r2SCAN + spin-orbit coupling predicts that CuMnInSe3 (Cm) has a magnetic anisotropy constant of 0.098 MJ/m³ and a magnetic anisotropy energy of 0.090 meV per magnetic atom. r²SCAN gives Sr2SnF8 (Cm) a mean Bader basin volume (Sr) of 16.2 Å³, a mean Bader basin volume (Sn) of 9.2 Å³ and a mean Bader basin volume (F) of 13.2 Å³.